| crystal | symmetry | method | result |
|---|---|---|---|
| LaSr4Te8Y3 | R-3m | r2SCAN+rVV10 | E_above_hull 44 meV per atom; crystal binding energy relative to isolated atoms 4.61 eV/atom; density of states at the Fermi level 0.43 per eV per atom; Sommerfeld constant without mass enhancement 16.2 mJ/(mol K²); density ρ 5.59 g/cm3; formation enthalpy with spin-orbit coupling -1.790 eV/atom |
| GeNi9V2 | P4/mmm | r²SCAN | E_above_hull 30 meV per atom; crystal binding energy relative to isolated atoms 4.79 eV/atom; density of states at the Fermi level 0.79 per eV per atom; Sommerfeld constant without mass enhancement 22.4 mJ/(mol K²); density ρ 8.87 g/cm3 |